Computed values

ZnNiScO$_{4}$ (C2/c) was studied in r2SCAN+U, where its average Zn Bader charge equals 1.35 e, its average Ni Bader charge equals 1.43 e, its average Sc Bader charge equals 2.08 e and its average O Bader charge equals -1.22 e.